barium strontium oxide BaSrO₂ [Pmma, no. 51]
functional: PBEsol
unit cell volume: 146.8 Å³
number of atoms in the cell: 8

K3SI [R3]
functional: r²SCAN+D4
unit cell volume (hexagonal axes): 638.8 Å³
number of atoms in the cell: 15

Sr2PdGa10 [I4/mmm]
functional: r2SCAN
unit cell volume: 519.7 Å³
number of atoms in the cell: 26
volume per atom: 19.99 Å³

BaS₂ (barium disulfide) [I4/mmm, no. 139]
functional: r2SCAN
volume of the conventional unit cell (Z = 2): 173.1 Å³

tetragonal strontium zirconate
functional: MACE-MPA-0 (machine-learned potential)
conventional cell volume: 288.4 Å³
number of atoms in the cell: 20

Mg3HgSe4 [P-43m]
functional: LDA
cell volume: 207.1 Å³
number of atoms in the cell: 8
volume per atom: 25.89 Å³

Zr3SnC [Pm-3m]
functional: r2SCAN
cell volume V: 95.00 Å³
number of formula units Z: 1
volume per atom: 19.00 Å³

Y(OH)₃ (yttrium hydroxide) [R3c, no. 161]
functional: r²SCAN+rVV10
unit cell volume (hexagonal axes, 42 atoms): 440.6 Å³

intermetallic TiPd₅Al₂ [I4/mmm, no. 139]
functional: r2SCAN
volume of the unit cell (16 atoms): 231.4 Å³

Au2Ni2In [P3m1]
functional: PET-OMat-S (machine-learned potential)
unit cell volume (10 atoms): 162.7 Å³

titanium niobium arsenide TiNbAs₂ [P-3m1, no. 164]
functional: r2SCAN
unit cell volume (Z = 1): 71.08 Å³

calcium aluminum vanadium oxide Ca₂AlVO₆ [P2₁/c, no. 14]
functional: r2SCAN
volume of the unit cell (Z = 2): 205.0 Å³